DFT results

Compound; Space group; Method; Remark; Result
orthorhombic copper tantalum oxide (Cu9Ta16O48); Fmmm; r2SCAN; the magnetic order is undecided; "maximum on-site magnetic moment 0.64 Bohr magnetons; saturation magnetization 0.10 T; abs((N_↑ − N_↓)/(N_↑ + N_↓)) at EF 100 %; ferromagnetic stabilization energy relative to the lowest competing magnetic order 2 meV per magnetic atom"
tetragonal lanthanum gold fluoride (LaAu2F8); I422; r2SCAN; -; ⟨μ_spin(Au)⟩ including induced moments 0.50 Bohr magnetons
Fe3Zn4; P63/m; r2SCAN; -; "first-neighbor distance r(Fe–Fe) 2.45 Å; first-neighbor distance r(Zn–Zn) 2.61 Å"
orthorhombic CsNbB2O6; Pmn2_1; r2SCAN with the gap of HSE06, with independent particles; -; largest principal refractive index at 450 nm 1.85
orthorhombic Cs2SbAs2; Fmmm; r2SCAN+rVV10; -; "magnitude of CQ(As) 140 MHz; max. NQR freq. (As) 74.2 MHz"
hexagonal potassium chromium selenide (KCr3Se3); P6_3/m; r2SCAN; -; "square root of the per-axis mean-square displacement (MSD) of K at 0 K 0.070 Å; square root of the per-axis mean-square displacement (MSD) of Cr at 0 K 0.046 Å; square root of the per-axis mean-square displacement (MSD) of Se at 0 K 0.044 Å"
hexagonal Hf6ZrTi2 intermetallic; P6/mmm; r2SCAN; -; total magnetic moment per atom 0.00 μ_B/atom
hexagonal yttrium nitride (YN); P6_3/mmc; r2SCAN+SOC; -; "Sa (undoped, 600 K) -358 uV/K; Sa (undoped, 900 K) -269 uV/K; intrinsic Seebeck coefficient along the c axis at 600 K 110 uV/K; intrinsic Seebeck coefficient along the c axis at 900 K 70 uV/K"
orthorhombic silver copper sulfide (AgCuS); Pnma; r2SCAN+SOC; The undoped crystal's own electrons and holes change the coefficient by 10 μV/K or more up to 10¹⁸ per cm³ at 600 K and up to 10¹⁹ at 900 K, and the second set's often at heavier doping and lower temperature too. Those values, of which some even have their sign reversed, hang on the gap, and on giving electrons and holes the same relaxation time. r2SCAN usually makes a gap too narrow; "intrinsic conductivity normalised by the relaxation time τ at 300 K 7.8e-06 ×10¹⁸ per Ω m s; intrinsic conductivity normalised by the relaxation time τ at 600 K 0.015 ×10¹⁸ per Ω m s; intrinsic conductivity normalised by the relaxation time τ at 900 K 0.26 ×10¹⁸ per Ω m s"
orthorhombic HfZr2CoRh2Al3; Amm2; r2SCAN; -; "N_5d(EF) of Hf in states/(eV·Hf atom) 0.52; N_4d(EF) of Zr in states/(eV·Zr atom) 0.58; N_3d(EF) of Co in states/(eV·Co atom) 0.82; N_4d(EF) of Rh in states/(eV·Rh atom) 0.28; N_3p(EF) of Al in states/(eV·Al atom) 0.36"
cubic Al3Sn intermetallic; Pm-3m; PET-OMAD-S (machine-learned potential); -; cell volume per atom 18.9 Å3/atom
hexagonal barium manganese hydride (BaMnH9); P6_3/mmc; r2SCAN; -; formation energy per atom -0.20 eV/atom